Computed values

- ZnYSn<sub>2</sub> (P4/mmm, #123): PBEsol lowest zone-centre optic mode frequency (negative when imaginary) 75.99 cm-1
- GaAl<sub>2</sub>As<sub>3</sub> (Cc, #9): G0W0 from r2SCAN (with r2SCAN's spin-orbit coupling added) calculated lowest direct G₀W₀ quasiparticle gap including SOC 2.51 eV, calculated energy difference between the lowest direct and fundamental quasiparticle gaps (G₀W₀ including spin–orbit coupling) 0.22 eV
- Na<sub>3</sub>DyCl<sub>6</sub> (P2<sub>1</sub>/c, #14), Cl interstitial, at the allowed chemical potentials that minimize its formation energy: r2SCAN+rVV10 with HSE06 band edges (remark: further charges may be stable) defect formation energy at the valence band maximum (q = +1) 0.37 eV, defect formation energy at the valence band maximum (q = 0) 2.22 eV, defect formation energy at the valence band maximum (q = -1) 3.89 eV
- Al<sub>2</sub>SbAs (I-42d, #122), substitutional Si on the Al site: r2SCAN+rVV10 with HSE06 band edges N<sub>unpaired</sub> (q = +1) 0.00, N<sub>unpaired</sub> (q = 0) 1, N<sub>unpaired</sub> (q = -1) 0.00